crystal & theory & remark & result \\
\hline
WSe$_2$ doped to 10^17.1 cm⁻³ with niobium, grown at 600 °C in 10^−3.5 bar of hydrogen with the anion chemical potential a fraction 0.3 of the way from the anion-poor to the anion-rich limit, and subsequently annealed at 425 °C & VASP (PBEsol with hybrid band edges) & - & log10 of the free hole concentration p in cm⁻³ 16.77; decimal logarithm of the solubility in atoms per cubic centimetre 20.35; chemical-potential supersaturation -1.13 eV \\
sample of ZnTe with 10^20.65 Li and 10^20.6 Al dopant atoms per cubic centimeter that was grown at 1000 °C (anion share 1, hydrogen pressure 10^−1 bar) before annealing at 500 °C & HSE (33% exact exchange) defect energies in mass action & - & log10 of the free hole concentration p in cm⁻³ 19.10 \\
WS2, doped with 10^19.2 cm⁻³ Nb, grown at 700 °C with anion share 0 & our DFT code (r2SCAN) & - & log10 of the free hole concentration p in cm⁻³ 18.61; acceptor energy level 0.110 eV; chemical-potential supersaturation -0.333 eV \\
Be-doped (10^19.15 cm⁻³) GaP alloyed with 37% GaAs and grown at 950 °C with an anion share of 0.4 & our DFT code (r2SCAN) & - & log10 of the free hole concentration p in cm⁻³ 19.15; acceptor energy level 0.0322 eV; chemical-potential supersaturation -0.623 eV \\
GaSe:Be ([Be] = 10^17.8 cm⁻³, growth temperature 900 °C, anion share 1) & our DFT code (r2SCAN) & - & log10 of the free hole concentration p in cm⁻³ 16.93; decimal logarithm of the solubility in atoms per cubic centimetre 18.32; chemical-potential supersaturation -0.188 eV \\
800 °C-grown Si_(1−x)Ge_x:Ga (x = 10%, Ga concentration 10^19.25 cm⁻³) & HSE with exchange set by host (25% Si, 33% Ge) & - & log10 of the free hole concentration p in cm⁻³ 19.25; chemical-potential supersaturation -0.0773 eV \\
ZnTe, doped with 10^17.5 cm⁻³ Cu, grown at 320 °C with anion share 0.3 & VASP (PBEsol) & - & log10 of the free hole concentration p in cm⁻³ 17.37; decimal logarithm of the solubility in atoms per cubic centimetre 17.81; chemical-potential supersaturation -0.0679 eV \\
AlSb with 28% GaSb, doped with 10^19.35 cm⁻³ Zn, grown at 700 °C with anion share 0.4 and 10^−1 bar of hydrogen, annealed at 450 °C & HSE (33% exact exchange) defect energies in mass action & - & log10 of the free hole concentration p in cm⁻³ 19.35; decimal logarithm of the compensation charge density in cm⁻³ 14.27; chemical-potential supersaturation -0.262 eV \\
4H polytype of SiC containing 10^19.4 Al dopant atoms/cm³ after growth at 2200 °C in a 10^−1 bar hydrogen ambient with anion share 0.9 & our DFT code (r2SCAN) & hydrogen from H2 or its compound with the anion, whichever gives it the lower chemical potential & log10 of the free hole concentration p in cm⁻³ 18.64; acceptor energy level 0.160 eV; chemical-potential supersaturation -1.18 eV \\
BP, doped with 10^18.3 cm⁻³ Be, grown at 1100 °C with anion share 0.6 & VASP (PBEsol with hybrid band edges) & - & log10 of the free hole concentration p in cm⁻³ 18.05; acceptor energy level 0.0792 eV; decimal logarithm of the solubility in atoms per cubic centimetre 18.78; chemical-potential supersaturation -0.251 eV \\
(Be, Te) co-doped GaAs–10% GaP (10^18.85 cm⁻³ Be, 10^18.8 cm⁻³ Te) annealed at 475 °C after growth at 1000 °C in 10^−1 bar of hydrogen at anion share 0.5 & VASP (PBEsol) & - & log10 of the free hole concentration p in cm⁻³ 17.89; chemical-potential supersaturation -0.526 eV \\
Mg-doped (10^18 cm⁻³) GaAs alloyed with 30% AlAs and grown at 800 °C with an anion share of 0.5 & VASP (PBEsol with hybrid band edges) & - & log10 of the free hole concentration p in cm⁻³ 17.90; decimal logarithm of the compensation charge density in cm⁻³ 15; chemical-potential supersaturation -0.179 eV \\
SnSe:Ag ([Ag] = 10^20.3 cm⁻³, growth temperature 700 °C, anion share 1) & our DFT code (r2SCAN) & - & log10 of the free hole concentration p in cm⁻³ 20.50; acceptor energy level 0.000865 eV; chemical-potential supersaturation 0.0371 eV \\
CuI:Li ([Li] = 10^16.5 cm⁻³, growth temperature 240 °C, anion share 0.81) & VASP (PBEsol with hybrid band edges) & - & log10 of the free hole concentration p in cm⁻³ 18.88; acceptor energy level 0.150 eV; decimal logarithm of the compensation charge density in cm⁻³ 16.91; decimal logarithm of the solubility in atoms per cubic centimetre 21.25; chemical-potential supersaturation -0.484 eV \\
CdTe with 50% ZnTe, doped with 10^17.25 cm⁻³ Na, grown at 620 °C with anion share 1 & our DFT code (r2SCAN) & - & log10 of the free hole concentration p in cm⁻³ 18.27; acceptor energy level 0.0472 eV; decimal logarithm of the compensation charge density in cm⁻³ 14.2; chemical-potential supersaturation -0.294 eV \\
SnS:Na ([Na] = 10^16.4 cm⁻³, growth temperature 700 °C, anion share 1) & VASP (PBEsol with hybrid band edges) & - & log10 of the free hole concentration p in cm⁻³ 19.87; acceptor energy level 0.00140 eV; decimal logarithm of the solubility in atoms per cubic centimetre 20.55; chemical-potential supersaturation -1.01 eV \\
MoS$_2$:Nb ([Nb] = 10^20.5 cm⁻³, growth temperature 400 °C, anion share 0.3) & our DFT code (r2SCAN) & - & log10 of the free hole concentration p in cm⁻³ 20.50; chemical-potential supersaturation 0.333 eV \\
GaAs:Cd ([Cd] = 10^16 cm⁻³, growth temperature 1000 °C, anion share 0.35) & our DFT code (r2SCAN) & - & log10 of the free hole concentration p in cm⁻³ 16.46; decimal logarithm of the compensation charge density in cm⁻³ 12.22; decimal logarithm of the solubility in atoms per cubic centimetre 19.80; chemical-potential supersaturation -1.32 eV \\
AlSb:Be ([Be] = 10^19.3 cm⁻³, growth temperature 900 °C, anion share 1) & VASP (PBEsol with hybrid band edges) & - & log10 of the free hole concentration p in cm⁻³ 19.28; decimal logarithm of the solubility in atoms per cubic centimetre 19.62; chemical-potential supersaturation -0.152 eV \\
BAs with 20% BP, doped with 10^19.7 cm⁻³ Be, grown at 900 °C with anion share 0.2 & HSE (25% exact exchange, 33% in cubic BN) defect energies in mass action & - & log10 of the free hole concentration p in cm⁻³ 19.70; decimal logarithm of the solubility in atoms per cubic centimetre 18.95; chemical-potential supersaturation 0.360 eV \\
MoSe2, doped with 10^20 cm⁻³ Nb, grown at 1100 °C with anion share 0.7 & HSE06 defect energies with mass action & - & log10 of the free hole concentration p in cm⁻³ 19.03; chemical-potential supersaturation -0.698 eV \\
ZnTe doped to 10^19.7 cm⁻³ with arsenic, grown at 1000 °C in 10^0 bar of hydrogen with the anion chemical potential a fraction 0.25 of the way from the anion-poor to the anion-rich limit, and subsequently annealed at 700 °C & VASP (PBEsol with hybrid band edges) & - & log10 of the free hole concentration p in cm⁻³ 19.65; decimal logarithm of the compensation charge density in cm⁻³ 18.73; chemical-potential supersaturation 0.0771 eV \\
GaSb:Cd ([Cd] = 10^19 cm⁻³, growth temperature 525 °C, anion share 0.45) & HSE (33% exact exchange) defect energies in mass action & - & log10 of the free hole concentration p in cm⁻³ 19.00; chemical-potential supersaturation -0.248 eV \\
crystal of silicon grown at 1200 °C with boron impurities at a density of 10^19.4 cm⁻³ & HSE (25% exact exchange in Si, 33% in Ge) defect energies in mass action & - & log10 of the free hole concentration p in cm⁻³ 19.40; decimal logarithm of the solubility in atoms per cubic centimetre 19.68; chemical-potential supersaturation -0.131 eV \\